| formula | space group | system | theory | remark | result |
|---|---|---|---|---|---|
| Mg1 Pt2 Sc1 | #65 | - | r²SCAN | - | ΔE_hull 40 meV/atom; cohesion energy 5.38 eV per atom; density of states at the Fermi energy 0.42 per eV per atom; unenhanced Sommerfeld coefficient γ 3.96 mJ/(mol K²); density 11.49 g/cm3; formation energy with SOC -1.071 eV per atom |
| SrMgGa | P4/nmm | - | r²SCAN | - | ΔE_hull 0.0 meV/atom; cohesion energy 2.50 eV per atom; density of states at the Fermi energy 0.55 per eV per atom; unenhanced Sommerfeld coefficient γ 3.87 mJ/(mol K²); density 3.63 g/cm3 |
| Cu1 H2 O6 Se2 | #14 | - | r²SCAN+rVV10 | - | phonon entropy at 50 K 23 J/(mol K); phonon entropy at 100 K 65 J/(mol K); phonon entropy at 200 K 144 J/(mol K); phonon entropy at 298 K 208 J/(mol K); phonon entropy at 600 K 352 J/(mol K); phonon entropy at 1000 K 475 J/(mol K) |
| Bi1 Mg2 Sb1 Sr1 | #156 | - | r²SCAN | - | third-law entropy at 298.15 K 195.65 J/(mol K) |
| As1 Ni3 Ti2 Zr1 | #25 | - | PET-OMat, harmonic, on a structure that the potential relaxed and DFT didn't | - | first phononic band gap edge ratio from a machine-learned interatomic potential (upper/lower, 1 when there is no gap) 1; E_ZP (ML potential) 34.5 meV/atom; vibrational contribution to the entropy at T = 298 K (ML potential) 210.0 J/(mol K) |
| Ca1 Sb4 Te7 | #164 | - | r²SCAN+rVV10 | - | phonon entropy at 50 K 106 J/(mol K); phonon entropy at 100 K 254 J/(mol K); phonon entropy at 200 K 443 J/(mol K); phonon entropy at 298 K 559 J/(mol K); phonon entropy at 600 K 766 J/(mol K); phonon entropy at 1000 K 918 J/(mol K) |
| NbVS5 | P21/m | sheet, 1 layer | PBEsol+DMFT | - | Sommerfeld coefficient γ 8.701 mJ/(mol K²) |
| amorphous Co47Fe30P23 | - | - | r²SCAN | a learned potential made the glass | lattice vibrational entropy at 300 K 3.36 k_B per atom; zero-point vibrational energy (ZPVE) 41.0 meV/atom |
| Mn2Cu3Au4 | C2/m | - | r²SCAN | - | ΔE_hull 34 meV/atom; cohesion energy 3.70 eV per atom; density of states at the Fermi energy 0.28 per eV per atom; unenhanced Sommerfeld coefficient γ 5.94 mJ/(mol K²); density 13.39 g/cm3; formation energy with SOC -0.182 eV per atom |
| Cu1 Er2 O4 | #139 | - | PBEsol+DMFT | - | Sommerfeld coefficient γ 3.794 mJ/(mol K²) |
| C2H3BF4LiN | #14 | - | r²SCAN+rVV10 | - | C_V,m at 50 K 52 J/(mol K); C_V,m at 100 K 89 J/(mol K); C_V,m at 200 K 136 J/(mol K); C_V,m at 298 K 167 J/(mol K); C_V,m at 600 K 223 J/(mol K); C_V,m at 1000 K 256 J/(mol K) |
| Y2Mo2O7 | Fd-3m | +0.8% uniaxial strain along [001] | PBEsol+DMFT | - | Sommerfeld coefficient γ 139.0 mJ/(mol K²) |
| Ge1 Ni1 Zr1 | #62 | - | PBEsol+DMFT | - | Sommerfeld coefficient γ 1.704 mJ/(mol K²) |
| B1 Cu2 Mg2 Pd4 | #139 | - | r²SCAN | - | ΔE_hull 13 meV/atom; cohesion energy 4.20 eV per atom; density of states at the Fermi energy 0.32 per eV per atom; unenhanced Sommerfeld coefficient γ 6.66 mJ/(mol K²); density 8.20 g/cm3 |
| Al7 Ga4 Zn1 | #164 | - | r²SCAN | - | ΔE_hull 69 meV/atom; cohesion energy 3.10 eV per atom; density of states at the Fermi energy 0.34 per eV per atom; unenhanced Sommerfeld coefficient γ 9.7 mJ/(mol K²); density 4.56 g/cm3 |
| Ni2 O1 Si1 V3 | #227 | - | r²SCAN, harmonic | - | high-to-low edge ratio of the lowest-lying vibrational band gap at the r2SCAN level (1 if no gap opens) 1.04; phonon zero-point energy computed with the r2SCAN functional 52.6 meV/atom; harmonic vibrational entropy at 298 K from r2SCAN 149.1 J/(mol K); C_V per unit volume at 298 K (r²SCAN, harmonic) 3.2 MJ/(m³·K) |
| BaIrAl4 | Pmma | - | r²SCAN | - | ΔE_hull 8 meV/atom; cohesion energy 4.52 eV per atom; density of states at the Fermi energy 0.35 per eV per atom; unenhanced Sommerfeld coefficient γ 4.92 mJ/(mol K²); density 5.59 g/cm3; formation energy with SOC -0.594 eV per atom |
| 56.1Ta2O5·37.4SiO2·6.5Al2O3 glass | - | - | r²SCAN+rVV10 | a learned potential made the glass | lattice vibrational entropy at 300 K 2.26 k_B per atom; zero-point vibrational energy (ZPVE) 79.9 meV/atom |
| Au4 Sc3 Sn4 | #71 | - | r²SCAN | - | ΔE_hull 234 meV/atom; cohesion energy 4.02 eV per atom; density of states at the Fermi energy 0.29 per eV per atom; unenhanced Sommerfeld coefficient γ 7.6 mJ/(mol K²); density 9.72 g/cm3; formation energy with SOC -0.497 eV per atom |
| Mo1 Ta3 W6 | #11 | - | r²SCAN | - | ΔE_hull 25 meV/atom; cohesion energy 7.83 eV per atom; density of states at the Fermi energy 0.39 per eV per atom; unenhanced Sommerfeld coefficient γ 9.2 mJ/(mol K²); density 17.65 g/cm3; formation energy with SOC -0.097 eV per atom |
| Ga8 Pt1 Zr2 | #123 | - | r²SCAN | - | ΔE_hull 59 meV/atom; cohesion energy 4.11 eV per atom; density of states at the Fermi energy 0.30 per eV per atom; unenhanced Sommerfeld coefficient γ 7.8 mJ/(mol K²); density 8.19 g/cm3; formation energy with SOC -0.488 eV per atom |
| Mg3HfPt12 | P4/mmm | - | r²SCAN | - | ΔE_hull 5 meV/atom; cohesion energy 5.75 eV per atom; density of states at the Fermi energy 0.76 per eV per atom; unenhanced Sommerfeld coefficient γ 28.8 mJ/(mol K²); density 17.49 g/cm3; formation energy with SOC -0.738 eV per atom |
| C1 N1 Zr4 | #109 | - | r²SCAN | - | ΔE_hull 33 meV/atom; cohesion energy 6.90 eV per atom; density of states at the Fermi energy 0.62 per eV per atom; unenhanced Sommerfeld coefficient γ 8.76 mJ/(mol K²); density 6.50 g/cm3 |
| K3 Li1 Si4 | #62 | - | r²SCAN | - | phonon entropy at 50 K 37.6 J/(mol K); phonon entropy at 100 K 103.2 J/(mol K); phonon entropy at 200 K 202.4 J/(mol K); phonon entropy at 298 K 271.2 J/(mol K); phonon entropy at 600 K 404.0 J/(mol K); phonon entropy at 1000 K 504.0 J/(mol K) |